With RPBE, we obtain for a (110) slab of LiMgPdSn-type VFeCoSi (slab: large) an E_ads(O) from RPBE of -1.299 eV.